Simulation summary

formula & space group & method & electron λ_mfp (300 K, r2SCAN, any SOC correction applied) [nm] & electron-phonon resistivity ρ_e-ph at T = 300 K [μΩ cm] \\
\hline
Ba2In7Ge & P-4m2 & phonons alone in r2SCAN, at 300 K & 8.6 & 32.19 \\